DFT results

According to SCAN, LaLuAl2O6 (P4/mmm) (remark: doubtful: it includes the strain energy of another functional's geometry) has an E_form of -3.60 eV/atom.
At the DD-RSH-CAM level, Li on Be's site in BeGeN2 (I-42d) (remark: further charges may be stable) shows an acceptor ionization energy (-/0) of 1.04 eV and an E_c − ε(-/0) of 4.09 eV.
According to DD-RSH-CAM, Mg on Ga's site in inverse spinel MgGa2O4 (Imma) (site 4a at 0 0 0) (remark: further charges may be stable) has an acceptor ionization energy (-/0) of 2.01 eV and an E_c − ε(-/0) of 4.12 eV.
According to PBEsol, the (001) face of Hf4Si3AsTe4 (P-42m) has a work function φ of 4.58 eV.
According to r²SCAN, Cu2As (P4/nmm) has an energy below which phonons contribute half of the electrical resistivity at 77 K of 11 meV.
According to r²SCAN, In3AlAs2Sb2 (P3m1) (+1% axial strain in the [0001] direction) has a calculated energy band gap of 0.00 eV.
At the r²SCAN level, the (100) face of Sb4SeTe5 (Imm2) (thickness t = 8.7 Å) shows a work function φ of 4.20 eV.
At the r2SCAN+rVV10 level, Ti6C5N2 (P-3m1) shows a magnetization M of 0.00 μB per atom.
According to r2SCAN+D3(BJ), C5H3ClN2O2 (P1) (P = 4 GPa) has a lowest zone-center optical phonon frequency (negative if imaginary) of 80.54 cm⁻¹.
According to r²SCAN, RbRaYWO6 (F-43m) has an E_form of -2.94 eV/atom.
According to r²SCAN, YPtAl6 (P4/mmm) has an electronic density of states N(E_F) with SO coupling of 0.20 per eV per atom and a cohesive energy with SOC of 4.43 eV/atom.
At the HSE06 level, Mn(OH)Br (C2/m) shows a maximum absolute local magnetic moment on Mn (atomic-sphere integration) of 4.22 Bohr magnetons.
At the r2SCAN+rVV10 level, rhombohedral RbHoO2 (10-14)/orthorhombic SrGd2O4 (101), lattice match 2 shows a work of separation (WoS) of 1.35 J/m^2, a shortest film–substrate distance of 2.25 Å and an interface dipole of -0.760 eV.
According to r²SCAN, LaPd2In3 (P6/mmm) has an elastic modulus c11 of 136 GPa, an elastic modulus c12 of 57.0 GPa, an elastic modulus c13 of 74.7 GPa, an elastic modulus c33 of 166 GPa and an elastic modulus c44 of 47.4 GPa.
At the SevenNet-0 (machine-learned potential) level, C_{N} in Li7AuN2 (Cmmm) (1/12 substitution) shows a substitution energy of 3.53 eV.
At the r²SCAN level, Nb2In (I4/mmm) shows a ρ(300 K) of 29.9 uOhm cm.